Computed values

| compound | space group | case | theory | remark | result | experiment |
|---|---|---|---|---|---|---|
| trigonal Mg8SSe7 | P3m1 | - | r²SCAN | - | energy of formation -1.49 eV per atom | - |
| orthorhombic FrH2PO2 | Pnma | - | r²SCAN | - | calculated least direct gap 5.68 eV; calculated band gap with spin-orbit coupling 5.56 eV; calculated least direct gap with spin-orbit coupling 5.67 eV | - |
| BaAl2O4 | P6322 | +1.8% shear strain between [1-100] and [0001] | r2SCAN+D3(BJ)-ATM | - | lowest optical phonon at the zone centre (negative if imaginary) 61.33 cm⁻¹; mean electronic relative permittivity 2.861; long-wavelength refractive index (mean over directions) 1.692 | unstrained BaAl2O4 (P63): refractive index = 1.683 (at 589 nm) |
| monoclinic GeO2N | Pm | - | r2SCAN+rVV10 | - | mean Bader charge (Ge) 2.51 e; mean Bader charge (O) -1.25 e; mean Bader charge (N) 0.00 e | - |
| ilmenite LiNbO3 | - | uniaxial [1-100] strain of +2.25% | G0W0+BSE | - | binding energy of the lowest direct exciton 0.973 eV; energy of the lowest bright exciton 5.362 eV; refractive index at 589 nm with excitons 2.105 | unstrained LiNbO3 (R3c): refractive index = 2.2 (average index) |
| monoclinic Na2YBiTe4 | P2/m | -2% (100) biaxial strain | GGA-PBEsol | - | energy relative to the unstrained cell 4.034 meV/atom; mean in-plane stress, positive in tension -1.056 GPa | - |
| cubic Tl3(SO4)F | P-43m | - | r²SCAN | - | mean electron mass 0.33 electron masses | - |
| tetragonal Au2AgZn | P4/mmm | pressurized to 12 GPa | r²SCAN | - | lowest optical phonon at the zone centre (negative if imaginary) 76.91 cm⁻¹ | - |
| Cu2MgCr4S8 | R-3m | - | r2SCAN + spin-orbit coupling | - | magnetic anisotropy constant -0.047 MJ/m³; spin magnetisation 0.55 T | - |
| trigonal Na8BaSr3 | P3m1 | - | r²SCAN | - | states at the Fermi level 0.72 per eV per atom | - |
| tetragonal FeNiPd6 | P4/mmm | - | r²SCAN | - | interband ε2 (0.5 eV) 59; interband ε2 (0.75 eV) 62; interband ε2 (1 eV) 49; interband ε2 (1.25 eV) 42; interband ε2 (1.5 eV) 37; interband ε2 (2 eV) 21 | - |
| beryllium sulfide (111)A with a magnesium bromide (0001) overlayer, fit 4 | - | - | r2SCAN+rVV10 with HSE06 band edges | - | valence offset (film less substrate) -1.78 eV; conduction offset (film less substrate) -0.403 eV | - |
| monoclinic Tb3ONSe2 | C2/m | V_O defect | HSE06 | further charges may be stable; 4f levels left out | transition level above valence band (+2/+1) 1.74 eV; transition level below conduction band (+2/+1) 1.20 eV; transition level above valence band (+1/0) 2.39 eV; transition level below conduction band (+1/0) 0.55 eV | - |
| alpha-MnSO4 | - | (110) surface, terminated by a half layer of Mn over O | r2SCAN+U | - | surface energy 0.75 J/m² | - |
| monoclinic Ta12O29(AsO4) | C2 | - | HSE06 | - | sizes of the largest moments within atomic spheres (O) 0.46 μB | - |
| tetragonal ZrTi3Ge2 | I4mm | - | r²SCAN | - | volume 17.2 Å³ per atom | - |
| orthorhombic Ba5P4 | Pnma | - | r2SCAN+rVV10 | - | energy above hull 0.0 meV/atom; cohesive energy 4.10 eV/atom; density 4.64 g/cm³ | - |
| monoclinic Zr2Nb4In3C3 | C2/c | - | r²SCAN | - | calculated band gap 0.00 eV | - |
| monoclinic ZrIn5 | Cm | - | r²SCAN | - | volume 24.2 Å³ per atom | - |
| PbFCl-type EuBrF | P4/nmm | - | r²SCAN | - | energy above hull 0.0 meV/atom; cohesive energy 4.75 eV/atom; density 6.45 g/cm³ | - |
| monoclinic NaCu(SO4)F | C2/c | - | r²SCAN | - | shear modulus 26.2 GPa; Young's modulus 67.9 GPa; Poisson ratio 0.30; density 3.59 g/cm³; hydrostatic bulk modulus 51.2 GPa; universal anisotropy index 1.6 | - |
| Cu(001) on CaO(001) (rock salt structure) | - | - | r2SCAN+rVV10 | this method failed a lab check: a work of adhesion's change between two substrates | work of separation 0.830 J/m²; work of adhesion (at most twice the metal's surface energy) 0.834 J/m²; contact angle 126 degrees | - |
| monoclinic Hf3Zr2Sb2 | C2/m | - | r²SCAN | - | electrons per atom (filled shells, Hf 5d) 3.1; band centre from the Fermi level (filled shells, Hf 5d) -1.75 eV; electrons per atom (filled shells, Zr 4d) 3.2; band centre from the Fermi level (filled shells, Zr 4d) -1.51 eV; electrons per atom (filled shells, Sb 5s) 1.4; band centre from the Fermi level (filled shells, Sb 5s) -10.38 eV | - |
| rhombohedral La2AlCrO6 | R-3 | - | r2SCAN+U | - | volume 11.3 Å³ per atom | - |